DFT results

| Compound | Symmetry | Method | Result |
|---|---|---|---|
| Co2Fe3Nb(PO4)6 | R3 | r2SCAN+U | electron effective mass mn* (density of states) 7.3 m_0; electron effective density of states (Nc) at 300 K 5e+20 per cm³; energy offset of the next same-spin conduction band 0.00 eV; absolute energy difference between the majority- and minority-spin conduction band edges 0.19 eV; effective mass of holes 10 m_0; mh* (DOS) 5.2 m_0 |
| Ba8As3PBr4 | R-3m | r2SCAN+rVV10 | electron effective mass mn* (density of states) 1.1 m_0; electron effective density of states (Nc) at 300 K 2.8e+19 per cm³; gap to the next-higher conduction band 0.00 eV; effective mass of holes 3.6 m_0; mh* (DOS) 8.4 m_0; Nv at 300 K 6.1e+20 per cm³ |
| Cr3Ti4(PO4)6 | P-1 | r2SCAN+U | electron effective mass mn* (density of states) 15 m_0; electron effective density of states (Nc) at 300 K 1.5e+21 per cm³; energy offset of the next same-spin conduction band 0.25 eV; mh* (DOS) 18 m_0; Nv at 300 K 1.9e+21 per cm³; spacing between the uppermost valence band and the next one of like spin 0.08 eV |
| KIrZnH6 | P312 | r2SCAN | electron effective mass mn* (density of states) 1.3 m_0; electron effective density of states (Nc) at 300 K 3.9e+19 per cm³; gap to the next-higher conduction band 1.81 eV; effective mass of holes 1.4 m_0; mh* (DOS) 2.2 m_0; Nv at 300 K 8e+19 per cm³ |
| AgZnPO4 | P21/c | r2SCAN | electron effective mass mn* (density of states) 0.48 m_0; electron effective density of states (Nc) at 300 K 8.4e+18 per cm³; gap to the next-higher conduction band 1.04 eV; effective mass of holes 4.8 m_0; mh* (DOS) 6.6 m_0; Nv at 300 K 4.3e+20 per cm³ |
| Sr3GeTe4 | Pmn21 | r2SCAN+rVV10 | electron effective mass mn* (density of states) 1.3 m_0; electron effective density of states (Nc) at 300 K 3.6e+19 per cm³; gap to the next-higher conduction band 0.00 eV; effective mass of holes 0.99 m_0; mh* (DOS) 1.6 m_0; Nv at 300 K 4.9e+19 per cm³ |
| K2CeAcTe4 | P2/m | r2SCAN+rVV10 | electron effective mass mn* (density of states) 16 m_0; electron effective density of states (Nc) at 300 K 1.7e+21 per cm³; energy offset of the next same-spin conduction band 0.00 eV; mh* (DOS) 24 m_0; Nv at 300 K 3e+21 per cm³; spacing between the uppermost valence band and the next one of like spin 0.77 eV |
| MgNb2O6 | P21/c | r2SCAN | electron effective mass mn* (density of states) 4.3 m_0; electron effective density of states (Nc) at 300 K 2.2e+20 per cm³; gap to the next-higher conduction band 0.00 eV; effective mass of holes 5.0 m_0; mh* (DOS) 10 m_0; Nv at 300 K 8.3e+20 per cm³ |
| Ca3MgBr2Cl6 | C2/m | r2SCAN+rVV10 | electron effective mass mn* (density of states) 0.62 m_0; electron effective density of states (Nc) at 300 K 1.2e+19 per cm³; gap to the next-higher conduction band 0.62 eV; effective mass of holes 3.4 m_0; mh* (DOS) 4.0 m_0; Nv at 300 K 2e+20 per cm³ |
| GeSbP | Pm | r2SCAN+rVV10 | electron effective mass mn* (density of states) 0.84 m_0; electron effective density of states (Nc) at 300 K 1.9e+19 per cm³; gap to the next-higher conduction band 0.44 eV; effective mass of holes 0.40 m_0; mh* (DOS) 1.3 m_0; Nv at 300 K 3.8e+19 per cm³ |
| C16H15BrN2O2 | Cc | r2SCAN+rVV10 | electron effective mass mn* (density of states) 3.2 m_0; electron effective density of states (Nc) at 300 K 1.5e+20 per cm³; gap to the next-higher conduction band 0.21 eV; effective mass of holes 2.5 m_0; mh* (DOS) 3.6 m_0; Nv at 300 K 1.7e+20 per cm³ |
| C6H22Cl7N4Rh | C2/c | r2SCAN+rVV10 | electron effective mass mn* (density of states) 2.4 m_0; electron effective density of states (Nc) at 300 K 9.3e+19 per cm³; gap to the next-higher conduction band 0.06 eV; effective mass of holes 35 m_0; mh* (DOS) 18 m_0; Nv at 300 K 2e+21 per cm³ |